Mn4Ge7 (P-4c2) by r²SCAN => P(E_F) 0.0 %
Ba₆Pd₂Ga (Fmmm) by r2SCAN+rVV10 => P(E_F) -9 %
Sr₃CeTi₄O₁₂ (Pm) by r2SCAN+U => P(E_F) -89 %
Na₂HgCdF₈ (P-1) by r²SCAN => P(E_F) 100 %
NaCuPdF₆ (P4₂nm) by r²SCAN => P(E_F) -100 %
CuNiRhO₄ (Imma) by r2SCAN+U => P(E_F) -100 %